Task: estimate the r²SCAN+U result for CrTiSbO6 [P42nm].
Answer: total magnetic moment 0.00 μB/formula unit

Q: What does BEEF-vdW give for FeAu7 [Fm-3m] (remark: other calculations of this phase find no net moment)?
A: The total magnetic moment is 3.08 μB/formula unit.

Task: estimate the r2SCAN meta-GGA result for Co3C2 [C2/m] (remark: the magnetic order is undecided).
Answer: total magnetic moment 5.38 μB/formula unit

Task: estimate the r²SCAN+rVV10 result for spinel Lu2MgSe4.
Answer: total magnetic moment 0.00 μB/formula unit

Q: What does HSE06+D3 give for Cd5Zr2S4Cl10 [P-3m1, trigonal]?
A: The total magnetic moment is 0.00 μB/formula unit.

Q: What does DFT (PBEsol) give for MnCo2Ge [Fm-3m]?
A: The total magnetic moment is 5.00 μB/formula unit.

Task: estimate the DFT-LDA result for hexagonal PrH3O3 (remark: other calculations of this phase find no net moment).
Answer: total magnetic moment 2.00 μB/formula unit

Q: What does r²SCAN+rVV10 give for ZnBrCl [Pmm2, orthorhombic]?
A: The total magnetic moment is 0.00 μB/formula unit.

Task: estimate the DFT (PBE) result for Ni3Fe [I4/mmm].
Answer: total magnetic moment 4.67 μB/formula unit

Q: What does r2SCAN meta-GGA give for TaIrAu [Pnma, orthorhombic]?
A: The total magnetic moment is 0.00 μB/formula unit.

Q: What does r2SCAN meta-GGA give for MnFe2Hg [P4/nmm]?
A: The total magnetic moment is 9.27 μB/formula unit.

Q: What does r²SCAN+D4 give for FrSiON [Cmce, orthorhombic]?
A: The total magnetic moment is 0.00 μB/formula unit.